HSE06 + spin-orbit coupling predicts that p-type conduction in C4H7ClN2Na2O4S (Imma) has a Seebeck coefficient (1e+18 cm⁻³ doping, 300 K) of 655 μV K⁻¹, a Seebeck coefficient (1e+19 cm⁻³ doping, 300 K) of 457 μV K⁻¹, a Seebeck coefficient (1e+20 cm⁻³ doping, 300 K) of 259 μV K⁻¹ and a Seebeck coefficient (1e+21 cm⁻³ doping, 300 K) of 66 μV K⁻¹.

r2SCAN + spin-orbit coupling gives electrons in CdGa4P4S (R3m) a Seebeck coefficient (1e+18 cm⁻³ doping, 300 K) of -522 μV K⁻¹, a Seebeck coefficient (1e+19 cm⁻³ doping, 300 K) of -328 μV K⁻¹, a Seebeck coefficient (1e+20 cm⁻³ doping, 300 K) of -158 μV K⁻¹ and a Seebeck coefficient (1e+21 cm⁻³ doping, 300 K) of -44 μV K⁻¹.

r2SCAN + spin-orbit coupling predicts that p-type conduction in lutetium oxyorthosilicate (P21/c) (remark: The holes are so heavy that they may hop rather than move in bands, which the calculation assumes) has a Seebeck coefficient (1e+18 cm⁻³ doping, 300 K) of 734 μV K⁻¹, a Seebeck coefficient (1e+19 cm⁻³ doping, 300 K) of 536 μV K⁻¹, a Seebeck coefficient (1e+20 cm⁻³ doping, 300 K) of 337 μV K⁻¹ and a Seebeck coefficient (1e+21 cm⁻³ doping, 300 K) of 137 μV K⁻¹.

HSE06 + spin-orbit coupling predicts that p-type conduction in CsAuTe (cesium gold telluride) (Pmma) has a Seebeck coefficient (1e+18 cm⁻³ doping, 300 K) of 456 μV K⁻¹, a Seebeck coefficient (1e+19 cm⁻³ doping, 300 K) of 265 μV K⁻¹, a Seebeck coefficient (1e+20 cm⁻³ doping, 300 K) of 116 μV K⁻¹ and a Seebeck coefficient (1e+21 cm⁻³ doping, 300 K) of 28 μV K⁻¹.

HSE06 + spin-orbit coupling predicts that holes in Cu2HgSiTe2S2 (C2) has a Seebeck coefficient (1e+18 cm⁻³ doping, 300 K) of 383 μV K⁻¹, a Seebeck coefficient (1e+19 cm⁻³ doping, 300 K) of 200 μV K⁻¹, a Seebeck coefficient (1e+20 cm⁻³ doping, 300 K) of 81 μV K⁻¹ and a Seebeck coefficient (1e+21 cm⁻³ doping, 300 K) of 68 μV K⁻¹.

r2SCAN + spin-orbit coupling gives p-type conduction in lead monoxide (Pnma) a Seebeck coefficient (1e+18 cm⁻³ doping, 300 K) of 575 μV K⁻¹, a Seebeck coefficient (1e+19 cm⁻³ doping, 300 K) of 378 μV K⁻¹, a Seebeck coefficient (1e+20 cm⁻³ doping, 300 K) of 189 μV K⁻¹ and a Seebeck coefficient (1e+21 cm⁻³ doping, 300 K) of 79 μV K⁻¹.

r2SCAN + spin-orbit coupling predicts that electron transport in Cs2PoBr6 (Fm-3m) has a Seebeck coefficient (1e+18 cm⁻³ doping, 300 K) of -565 μV K⁻¹, a Seebeck coefficient (1e+19 cm⁻³ doping, 300 K) of -372 μV K⁻¹, a Seebeck coefficient (1e+20 cm⁻³ doping, 300 K) of -209 μV K⁻¹ and a Seebeck coefficient (1e+21 cm⁻³ doping, 300 K) of -73 μV K⁻¹.

r2SCAN + spin-orbit coupling gives electron transport in Ag3CuIn4Te8 (silver copper indium telluride) (P-4) (remark: The undoped crystal's own electrons and holes change the coefficient by 10 μV/K or more up to 10¹⁸ per cm³ at 600 K and up to 10¹⁸ at 900 K, and the second set's often at heavier doping and lower temperature too. Those values hang on the gap, and on giving electrons and holes the same relaxation time. r2SCAN usually makes a gap too narrow. HSE06 gives these bands a gap of 0.77 eV) a Seebeck coefficient (1e+18 cm⁻³ doping, 300 K) of -143 μV K⁻¹ and a Seebeck coefficient (1e+19 cm⁻³ doping, 300 K) of -50 μV K⁻¹.

HSE06 + spin-orbit coupling predicts that electron transport in ordered Mg0.75Hg0.25S (Pmn21) has a Seebeck coefficient (1e+18 cm⁻³ doping, 300 K) of -330 μV K⁻¹, a Seebeck coefficient (1e+19 cm⁻³ doping, 300 K) of -149 μV K⁻¹ and a Seebeck coefficient (1e+20 cm⁻³ doping, 300 K) of -41 μV K⁻¹.

r2SCAN + spin-orbit coupling predicts that holes in Ag2HgGeTe3S (Cm) (remark: The undoped crystal's own electrons and holes change the coefficient by 10 μV/K or more up to 10¹⁹ per cm³ at 600 K and up to 10²⁰ at 900 K, and the second set's often at heavier doping and lower temperature too. Those values, of which some even have their sign reversed, hang on the gap, and on giving electrons and holes the same relaxation time. r2SCAN usually makes a gap too narrow. HSE06 gives these bands a gap of 0.62 eV) has a Seebeck coefficient (1e+18 cm⁻³ doping, 300 K) of 362 μV K⁻¹, a Seebeck coefficient (1e+19 cm⁻³ doping, 300 K) of 192 μV K⁻¹, a Seebeck coefficient (1e+20 cm⁻³ doping, 300 K) of 107 μV K⁻¹ and a Seebeck coefficient (1e+21 cm⁻³ doping, 300 K) of 49 μV K⁻¹.

r2SCAN + spin-orbit coupling gives electrons in InP4N7 (Pmn21) a Seebeck coefficient (1e+18 cm⁻³ doping, 300 K) of -552 μV K⁻¹, a Seebeck coefficient (1e+19 cm⁻³ doping, 300 K) of -361 μV K⁻¹, a Seebeck coefficient (1e+20 cm⁻³ doping, 300 K) of -212 μV K⁻¹ and a Seebeck coefficient (1e+21 cm⁻³ doping, 300 K) of -97 μV K⁻¹.

HSE06 + spin-orbit coupling predicts that p-type conduction in benitoite-type barium zirconium silicate has a Seebeck coefficient (1e+18 cm⁻³ doping, 300 K) of 699 μV K⁻¹, a Seebeck coefficient (1e+19 cm⁻³ doping, 300 K) of 501 μV K⁻¹, a Seebeck coefficient (1e+20 cm⁻³ doping, 300 K) of 302 μV K⁻¹ and a Seebeck coefficient (1e+21 cm⁻³ doping, 300 K) of 110 μV K⁻¹.